Simulation summary

PBEsol predicts that Ta2AsP in Amm2 has a unit cell volume of 388.8 Å³ and a number of atoms in the cell of 24.